Computed values

According to HSE06, As1 In1 Mg1 Se1 (Pmm2, orthorhombic) has a magnetic moment of 0.00 Bohr magnetons per atom.
According to r2SCAN+rVV10, As2 Pt1 (Pbca, orthorhombic) has a magnetic moment of 0.00 Bohr magnetons per atom.
According to r2SCAN+rVV10, Rb2PbNpS4 (P2/m) has a magnetic moment of 0.00 Bohr magnetons per atom.
At the TM level, Cr1 Se2 Ti1 (P-31m, trigonal) (remark: doubtful) shows a magnetic moment of 0.56 Bohr magnetons per atom.
At the r²SCAN level, BaCuMnSe3 (Cmcm) shows a magnetic moment of 0.67 Bohr magnetons per atom.
At the r²SCAN level, AgPuRuO6 (C2/c) shows a magnetic moment of 0.00 Bohr magnetons per atom.
At the TPSS level, Ga1 O6 V2 (C2/m, monoclinic) shows a magnetic moment of 0.11 Bohr magnetons per atom.
At the r²SCAN level, Al2 C3 Mg1 Si1 (P63mc, hexagonal) shows a magnetic moment of 0.00 Bohr magnetons per atom.